First-principles data

crystal	space group	functional	unit cell volume (4 atoms) [Å³]	volume per atom [Å³]
L12 InPt₃	Pm-3m	DFT-r2SCAN	64.68	16.17